Simulation summary

Q: What does r²SCAN give for AgPt2B (space group R3m, no. 160)?
A: The unit cell volume (hexagonal axes) is 172.5 Å³ and the number of atoms in the cell is 12.

Task: estimate the r2SCAN+D3 result for delta-GaSe (space group P63mc).
Answer: unit cell volume (Z = 8) 393.0 Å³

Task: estimate the GGA-PBEsol result for rock-salt ZnS (space group Fm-3m).
Answer: unit cell volume 126.6 Å³ and number of formula units Z 4

Q: What does HSE give for Zn2Sc (space group P-3m1, no. 164)?
A: The unit cell volume (Z = 2) is 103.6 Å³.

Task: estimate the RPBE result for Fe (space group Fm-3m, no. 225) (remark: doubtful).
Answer: unit cell volume (4 atoms) 42.38 Å³

Q: What does r²SCAN give for Ni6NdCa (space group R3m, no. 160)?
A: The unit cell volume (hexagonal axes) is 1043 Å³ and the number of formula units Z is 9.

Q: What does MEAM (force field) give for bcc Mo?
A: The unit cell volume is 31.15 Å³ and the number of atoms in the cell is 2.

Q: What does SevenNet-l3i5 (machine-learned potential) give for ZnSnPb2Te4 (space group C2/m, no. 12)?
A: The unit cell volume (Z = 2) is 511.0 Å³.

Q: What does MACE-MPA-0 (machine-learned potential) give for Ag2LiRbTe2 (space group P-3m1, no. 164)?
A: The unit cell volume (6 atoms) is 173.1 Å³.

Q: What does HISS give for LaNi (space group Cmcm) (remark: doubtful: it relaxed to a cell whose proportions differ from the given one's by over 8%)?
A: The unit cell volume (8 atoms) is 184.2 Å³.

Q: What does r2SCAN+U give for V2NpRbO8 (space group C2/m, no. 12)?
A: The unit cell volume (24 atoms) is 450.7 Å³ and the volume per atom is 18.78 Å³.

Task: estimate the r²SCAN result for Sc4NS (space group C2/m, no. 12).
Answer: unit cell volume 221.0 Å³, number of formula units Z 2 and volume per atom 18.42 Å³

Q: What does vdW-DF-cx give for rhombohedral ZnIn2S4 (space group R3m)?
A: The unit cell volume (hexagonal axes, Z = 3) is 478.2 Å³.

Q: What does B1WC give for Mg2SiGeSb4 (space group I-4, no. 82)?
A: The unit cell volume is 481.2 Å³ and the number of formula units Z is 2.

Task: estimate the GGA-PBE result for KRbCu2O3 (space group R-3m).
Answer: unit cell volume (hexagonal axes) 533.9 Å³ and number of formula units Z 3

Q: What does r²SCAN give for Ga3AlLa4 (space group Cm, no. 8)?
A: The unit cell volume is 455.7 Å³ and the number of formula units Z is 2.

Q: What does r2SCAN+rVV10 give for HfZrTi2S8 (space group P3m1)?
A: The unit cell volume is 251.7 Å³ and the number of formula units Z is 1.

Task: estimate the DFT-LDA result for WC (space group P63mc, no. 186).
Answer: unit cell volume (8 atoms) 92.41 Å³

Task: estimate the MS-B86bl result for CoMg5 (space group P4/mmm, no. 123).
Answer: unit cell volume 118.6 Å³ and number of formula units Z 1

Task: estimate the MACE-MPA-0 (machine-learned potential) result for ordered Sb2Se0.5Te2.5 (space group Imm2, no. 44).
Answer: unit cell volume (20 atoms) 626.0 Å³

Q: What does GGA-PBEsol give for BaLuBiS4 (space group Pnma)?
A: The unit cell volume (28 atoms) is 703.6 Å³.

Task: estimate the rVV10 result for Al4Te4BrClI2 (space group P1, no. 1).
Answer: unit cell volume 421.4 Å³, number of formula units Z 1 and volume per atom 35.12 Å³

Q: What does r2SCAN+rVV10 give for Ca3TeSe2 (space group P-3m1, no. 164)?
A: The unit cell volume (Z = 1) is 166.4 Å³ and the volume per atom is 27.74 Å³.

Task: estimate the r2SCAN+rVV10 result for La3ScO6 (space group R-3).
Answer: unit cell volume (hexagonal axes) 981.6 Å³ and number of atoms in the cell 60

Task: estimate the r²SCAN result for NbTi2Mg (space group P4/mmm, no. 123).
Answer: unit cell volume (4 atoms) 74.36 Å³

Q: What does MACE-MPA-0 (machine-learned potential) give for Sn6CuAu3Ni2 (space group P-31m, no. 162)?
A: The unit cell volume is 248.5 Å³, the number of atoms in the cell is 12 and the volume per atom is 20.71 Å³.

Task: estimate the GGA-PBEsol result for HgSrAsBr (space group Pmm2, no. 25).
Answer: unit cell volume (4 atoms) 117.3 Å³

Task: estimate the r2SCAN+rVV10 result for ScI3Cl2 (space group C2/c, no. 15).
Answer: unit cell volume 921.8 Å³ and number of atoms in the cell 24

Task: estimate the HSE result for Zr3Ti3Mn2CoPd3 (space group Cmm2).
Answer: unit cell volume (24 atoms) 374.6 Å³

Task: estimate the DFT-LDA result for BP (space group P63/mmc, no. 194).
Answer: unit cell volume (4 atoms) 62.38 Å³

Q: What does PET-OMat-S (machine-learned potential) give for VW2NbC4 (space group Cmm2, no. 35)?
A: The unit cell volume (Z = 2) is 168.7 Å³.

Task: estimate the DFT-LDA result for TaSi (space group P63/mmc, no. 194).
Answer: unit cell volume 80.27 Å³ and number of atoms in the cell 4